{"formula": "monoclinic Rh₄Pd₆CdSi₅", "sg": "Pm, monoclinic", "xc": "phonons alone in PBEsol, at 300 K", "electron λ_mfp(300 K) [nm]": 9.6}